formula, symmetry, case, theory, energy of formation [eV]
BaPtP2 (barium platinum phosphide), No. 10, "neutral Va_{Ba}, 32-atom supercell, elemental reference states", PET-MAD-S 1.6 (machine-learned potential), 3.26